[HSE06 with spin–orbit coupling] La2MgPtO6 (space group P21/c), electrons: Seebeck coefficient (1e+18 cm⁻³ doping, 600 K) = -736 μV K⁻¹, Seebeck coefficient (1e+19 cm⁻³ doping, 600 K) = -538 μV K⁻¹, Seebeck coefficient (1e+20 cm⁻³ doping, 600 K) = -341 μV K⁻¹, Seebeck coefficient (1e+21 cm⁻³ doping, 600 K) = -154 μV K⁻¹
[r2SCAN+rVV10 shifted to the HSE06 gap] cesium iron selenide (CsFe₂Se₃) (space group Cmcm, No. 63): long-wavelength refractive index = 2.53, optical dielectric constant = 6.40, RI at 589 nm = 3.03, birefringence in the long-wavelength limit = 0.370, birefringence value (Δn) at λ = 589 nm = 0.631, direct absorption edge (α = 1 μm⁻¹) = 2.27 eV
[r2SCAN] Ta3WNi2N (space group I41/amd): cell volume per atom = 13.4 Å3/atom
[r2SCAN+rVV10 with HSE06 band edges] R-3m KLaO2(10-14) on Fm-3m BaF2(110), fit 3: valence-band offset (KLaO₂ minus BaF₂) = 3.67 eV, conduction-band offset (KLaO₂ minus BaF₂) = -0.0364 eV
[r2SCAN] lanthanum platinum gallium silicide (LaPtGaSi) (space group Cmcm, No. 63): bulk elastic modulus = 110 GPa
[r2SCAN] V-Ni-Pd compound VNi₃Pd₂ (space group Cmmm, No. 65): absorption cross section per particle volume (C_abs/V) for a small sphere immersed in water, 400 to 700 nm = 9.1 μm²/μm³, absorption cross section per particle volume (C_abs/V) for a small sphere immersed in water, 700 to 1350 nm = 2.3 μm²/μm³
[a dielectric-dependent hybrid with spin–orbit coupling] PbSn0.25Ti0.75O3/CaHfO3 on SrTiO3(001) (remark: this method failed a lab check: barrier for electrons): conduction-band offset (CaHfO₃ minus PbSn₀.₂₅Ti₀.₇₅O₃) = 2.78 eV
[r2SCAN] nickel platinum silicide (Ni₃PtSi₄) (space group P2₁/m, No. 11), at 300 K: cubic-to-harmonic force ratio in percent at classical thermal displacements = 18, percentage contribution of four-phonon processes to the scattering of heat-carrying phonons = 3, coherence contribution to lattice thermal conductivity in percent = 3